Simulation summary

Hole transport in ZrP2O6F2 (space group P-3m1, trigonal) was studied in HSE06 + spin-orbit coupling, where its S (300 K, doping 1e+18 cm⁻³) equals 646 μV K⁻¹, its S (300 K, doping 1e+19 cm⁻³) equals 448 μV K⁻¹, its S (300 K, doping 1e+20 cm⁻³) equals 253 μV K⁻¹ and its S (300 K, doping 1e+21 cm⁻³) equals 75 μV K⁻¹.
A Si interstitial (Si_i) in chalcopyrite CdSiSb2 was studied in r²SCAN+rVV10 with HSE06 band edges, where its (+2/0) CTL above the VBM equals 0.22 eV, its (+2/0) CTL below the CBM equals 0.72 eV, its acceptor ionization energy (0/−1) equals 0.74 eV, its (0/−1) CTL below the CBM equals 0.20 eV, its (−1/−2) CTL above the VBM equals 0.74 eV and its (−1/−2) CTL below the CBM equals 0.19 eV.
Within r2SCAN, Y4ZnAl3 (space group Imm2, orthorhombic) is found to have a calculated band gap Eg of 0.00 eV.
Hf2RuPd (space group Fm-3m) was studied in optB88-vdW, where its lowest ω_opt(Γ) (< 0 if imaginary) equals 107.8 cm^-1.